triclinic La5Gd3O12 [No. 1] / r2SCAN and HSE06 / longitudinal piezoelectric e constant maximised over direction 0.13 C/m2 / piezoelectric coefficient d_33 maximized over crystal orientation 0.7 pC/N / maximum piezoelectric strain constant in shear 0.7 pC/N / absolute value of the hydrostatic piezoelectric modulus d_h 0.7 pC/N / max. longitudinal piezo voltage constant g 4.6 mV m/N / (k_t²)_max 0.1 %
orthorhombic Ca2Ru2O7 [No. 46] / r²SCAN / nearest-neighbour Ru–O distance 1.89 Å / nearest-neighbour Ca–O distance 2.22 Å